Ra4AcThMo2O12 (P2/m) (transition: Néel) was studied in HSE06 fit to orders, where its θCW (HSE06, fit to magnetic configurations) equals -46 K.